Simulation summary

With TPSS, we obtain for HfTaC2 [P4/mmm, no. 123] a conventional cell volume of 47.02 Å³, a number of atoms in the cell of 4 and a volume per atom of 11.75 Å³.
Calculations on H3P7O9 [P1, no. 1] with DFT (r2SCAN) yield a conventional cell volume of 745.6 Å³ and a number of formula units Z of 2.
With GFN1-xTB (tight binding), we obtain for SnSi7 [Amm2] a conventional cell volume (16 atoms) of 367.6 Å³.
With DFT (r2SCAN), we obtain for gamma-MoC a conventional cell volume of 20.68 Å³, a number of atoms in the cell of 2 and a volume per atom of 10.34 Å³.
Calculations on IrCuAl [Imma, no. 74] with DFT-PBEsol yield a conventional cell volume of 153.7 Å³ and a number of atoms in the cell of 12.
Calculations on CsRbF2 [R-3m, no. 166] with r2SCAN+rVV10 yield a conventional cell volume (hexagonal axes) of 287.8 Å³, a number of formula units Z of 3 and a volume per atom of 23.98 Å³.
Calculations on Rb5Mn2O8(O2)2 [C2/m] with DFT (r2SCAN) yield a conventional cell volume of 694.6 Å³ and a number of atoms in the cell of 38.
Calculations on PdPt3Ge2Si2 [Cc, no. 9] with PET-OMAD-S (machine-learned potential) yield a conventional cell volume of 493.7 Å³ and a number of atoms in the cell of 32.
With r2SCAN+U, we obtain for Li2Co5O8 [C2/m, no. 12] a conventional cell volume (30 atoms) of 266.1 Å³.
With DFT-PBEsol, we obtain for B2 NiMn [Pm-3m] a conventional cell volume (2 atoms) of 23.73 Å³.
Calculations on CuMoP2S6 [C2] with rev-vdW-DF2 yield a conventional cell volume (Z = 2) of 388.5 Å³.
Calculations on MgZnO2 [P3m1] with DFT (r2SCAN) yield a conventional cell volume of 47.24 Å³ and a number of formula units Z of 1.